First-principles data

formula	space group	theory	effective mass of holes in the b direction [m_0]
Rb2CeScS4	P2/m	r2SCAN+rVV10	12